Calculated properties

- monoclinic AsS3Sm4 [C2/m]: PBEsol PBEsol band gap excluding f states (at the Hubbard-I valence) 0.0 eV